Simulation summary

Crystal	Space group	Functional	Result
Y2Pt5Cu2Au	P4/mbm	r2SCAN	hull distance 34 meV per atom; cohesion energy 5.58 eV per atom; DOS(EF) 0.41 per eV per atom; unrenormalized Sommerfeld coefficient γ0 9.6 mJ/(mol K²); theoretical density 14.58 g/cm³; spin-orbit-corrected formation energy per atom -0.768 eV per atom
LuY15O24 (lutetium yttrium oxide)	#5	r2SCAN	heat capacity Cv at 50 K 96 J/(mol K); heat capacity Cv at 100 K 316 J/(mol K); heat capacity Cv at 200 K 648 J/(mol K); heat capacity Cv at 298 K 804 J/(mol K); heat capacity Cv at 600 K 944 J/(mol K); heat capacity Cv at 1000 K 976 J/(mol K)